DFT results

KC2O2N5 (P-1); DFT-r2SCAN; elastic constant (C45): 1.4 GPa; elastic constant (C46): -1.4 GPa; elastic constant (C56): -2.2 GPa